Calculated properties

C14H18Br2N2Pd (P-1) by r²SCAN+rVV10 => valence-band hole effective mass at an angle of 5° to a 3.5 m_0, effective mass of holes at an angle of 25° to [101] 12 m_0
Br6InMgTm (P-31c) by r²SCAN+rVV10 => basal-plane hole effective mass 1.0 m_0, hole effective mass along the c axis 0.54 m_0
KNaTiBr6 (P312) by r²SCAN+rVV10 => basal-plane hole effective mass 30 m_0, hole effective mass along the c axis 4.5 m_0
Ba3Bi2O6 (I4/mmm) by r2SCAN => basal-plane hole effective mass 0.16 m_0
CuF6Tl2Zn (I4/mmm) by r2SCAN => basal-plane hole effective mass 6.2 m_0, hole effective mass along the c axis 1.4 m_0
Pb4CdF10 (R-3m) by r2SCAN => basal-plane hole effective mass 4.6 m_0
C12H8O4 (P-1) by r²SCAN+rVV10 => hole effective mass along [100] 2.5 m_0, hole mass m_h at 3° off the b-axis 43 m_0
LiCaVF6 (P312) by r²SCAN+U => hole effective mass along the c axis 34 m_0